Task: estimate the r²SCAN result for Fe3B2 (P4/mbm).
Answer: theoretical density 7.11 g/cm³, decomposition energy ΔEd (compound minus competing phases) -2 meV per atom, crystal binding energy relative to isolated atoms 5.53 eV per atom and DOS(EF) 0.43 per eV per atom

Task: estimate the r²SCAN result for cubic tantalum aluminum carbide Ta3Al3C (Fd-3m, No. 227).
Answer: theoretical density 10.45 g/cm³, decomposition energy ΔEd (compound minus competing phases) 49 meV per atom, crystal binding energy relative to isolated atoms 6.50 eV per atom and DOS(EF) 0.39 per eV per atom

Task: estimate the r²SCAN result for tetragonal niobium molybdenum nitride NbMoN (P4/nmm, No. 129).
Answer: theoretical density 9.05 g/cm³, decomposition energy ΔEd (compound minus competing phases) -6 meV per atom, crystal binding energy relative to isolated atoms 6.51 eV per atom and DOS(EF) 0.27 per eV per atom

Task: estimate the r2SCAN+rVV10 result for BiIn2O5 (P1).
Answer: theoretical density 7.96 g/cm³ and crystal binding energy relative to isolated atoms 4.32 eV per atom

Q: What does r²SCAN give for orthorhombic ordered Mg0.4Cd0.6S (Imm2, No. 44)?
A: The theoretical density is 3.74 g/cm³, the decomposition energy ΔEd (compound minus competing phases) is 14 meV per atom and the crystal binding energy relative to isolated atoms is 3.28 eV per atom.

Q: What does r²SCAN give for orthorhombic Y3Co13Al2 intermetallic (Cmmm, No. 65)?
A: The theoretical density is 7.03 g/cm³, the decomposition energy ΔEd (compound minus competing phases) is 27 meV per atom, the crystal binding energy relative to isolated atoms is 4.68 eV per atom and the DOS(EF) is 0.59 per eV per atom.

Task: estimate the r²SCAN result for BaPd4Sb4 (Cmc21) (no spin).
Answer: theoretical density 8.11 g/cm³, crystal binding energy relative to isolated atoms 3.73 eV per atom and DOS(EF) 0.463 per eV per atom

Task: estimate the r²SCAN result for cubic BaCaHfSnO6 (F-43m, No. 216).
Answer: theoretical density 6.86 g/cm³

Task: estimate the r²SCAN result for monoclinic BaAu11Sn intermetallic (C2/m, No. 12).
Answer: theoretical density 15.27 g/cm³, decomposition energy ΔEd (compound minus competing phases) 33 meV per atom, crystal binding energy relative to isolated atoms 3.52 eV per atom and DOS(EF) 0.25 per eV per atom

Task: estimate the r²SCAN result for tetragonal lithium yttrium tin fluoride Li3Y3SnF16 (P-4, No. 81).
Answer: theoretical density 4.23 g/cm³, decomposition energy ΔEd (compound minus competing phases) 42 meV per atom and crystal binding energy relative to isolated atoms 5.24 eV per atom

Task: estimate the r²SCAN result for orthorhombic cesium mercury thallium telluride CsHg2TlTe4 (I222, No. 23).
Answer: theoretical density 6.120 g/cm³, nearest-neighbor distance averaged over all atoms 2.852 Å, length of lattice vector a 7.431 Å, b 9.253 Å, unit-cell edge length c 9.856 Å and average nearest-neighbor distance at the 4-coordinate Tl site 2.889 Å

Q: What does r²SCAN give for tetragonal gold indium gallium sulfide Au2InGaS4 (I-4, No. 82)?
A: The theoretical density is 6.48 g/cm³, the decomposition energy ΔEd (compound minus competing phases) is 126 meV per atom, the crystal binding energy relative to isolated atoms is 3.40 eV per atom and the DOS(EF) is 0.00 per eV per atom.